First-principles data

Within SOGGA, a (0001) surface slab of Mn2Ga2Si (≈10-Å-thick layer with the outermost Ga substituted by Pb, indices in the ordered crystal's lattice basis) is found to have a magnetic moment per atom of 0.61 Bohr magnetons per atom.
Within r2SCAN, rhombohedral HgZnO2 (R-3m) is found to have a magnetic moment per atom of 0.00 Bohr magnetons per atom.